Computed values

According to r2SCAN+U+rVV10, C2H10Cr2N2O7 (C2/c) has a Pugh's ratio B/G of 2.29, a speed of longitudinal sound waves of 4.54 km s⁻¹, a vt of 2.38 km s⁻¹, a vm of 2.66 km s⁻¹, a Debye temperature (ΘD) of 383 K and an amorphous limit of the lattice thermal conductivity of 1.2 W/m-K. At the DFT-r2SCAN level, Sr2Pd4ZnSb3 (P-4m2) shows a shortest Pd–Sb distance of 2.62 angstrom, a shortest Pd–Zn distance of 2.62 angstrom and a shortest Sr–Pd distance of 3.47 angstrom. According to DFT-PBEsol, Ta4Ti3 (P6/mmm) has a bulk modulus K of 160 GPa. According to DFT-r2SCAN, the Mg3PdGa3 (100) surface (C2/m) (terminated by Mg over Ga) has a Δz of surface Mg (positive away from the slab center) of -0.36 angstrom. At the r2SCAN + SOC level, holes in the valence band of monocalcium aluminate (P2_1/m) shows a Seebeck coefficient at 900 K and a carrier concentration of 1e+18 cm⁻³ of 735 μV K⁻¹, a Seebeck coefficient at 900 K and a carrier concentration of 1e+19 cm⁻³ of 537 μV K⁻¹, a Seebeck coefficient at 900 K and a carrier concentration of 1e+20 cm⁻³ of 341 μV K⁻¹ and a Seebeck coefficient at 900 K and a carrier concentration of 1e+21 cm⁻³ of 168 μV K⁻¹. According to PBEsol+DMFT, ordered LaNiSn0.5Si0.5As (P4mm) (biaxial ε∥ = -1%, (001) plane) has a maximum long-time d-shell magnetic moment in the paramagnetic phase of 0.070 Bohr magnetons, a maximum instantaneous local moment of a d shell of 0.977 Bohr magnetons and a quasi-particle mass in units of the bare band mass of 1.160. According to DFT-HSE06, SrIrSn (P4/nmm) has a bulk modulus K of 57 GPa. At the DFT-r2SCAN level, Mg36Ir17Ag (P4/mmm) shows a crystal density of 7.84 g/cc, an energy relative to competing phases of 22 meV per atom, an energy of cohesion of 3.77 eV per atom and a density of states at the Fermi energy of 0.27 per eV per atom. At the r2SCAN+U level, NiPt2F8 (C2/m) shows a formation energy from the elements of -1.57 eV per atom. According to DFT-HSE06, Ir4Hg3Si (I4/mmm) has a calculated energy gap of 0.00 eV. According to r2SCAN+rVV10, potassium tetrachloropalladate(II) (P4/mmm) has an absolute value of eQV_zz/h at the chlorine nucleus of 34.6 MHz and a frequency of the uppermost Cl NQR line of 17.3 MHz. According to DFT-r2SCAN, TlAuBr2 (C2/m) has an Eg (r2SCAN, no SOC) of 2.28 eV. At the DFT-r2SCAN level, La2OS2 (Pnma) shows an electron Fröhlich coupling constant of 2.13, a polaron binding energy E_pol (electron) of 89 meV, a conduction-band polaron mass of 1.1 m0, a Fröhlich polaron coupling constant for holes of 2.64, an Eb (hole polaron) of 112 meV and a hole polaron effective mass of 2.1 m0. According to r2SCAN+rVV10, Ca2GaSbSe5 (Cmc21) has an energy spacing of the two uppermost valence bands of 0.33 eV. At the r2SCAN + SOC level, RbPbPS4 (P2_12_12_1) shows a SOC-induced valence-band spin splitting of 10 meV, a conduction-band spin splitting Δc of 0.00 meV and a conduction-band spin-splitting coefficient α of 0.15 eV Å. At the DFT-r2SCAN level, Co15Pt5Cu7Ge (P-3m1) (remark: the magnetic order is undecided) shows a total magnetic moment per atom of 1.07 Bohr magnetons per atom.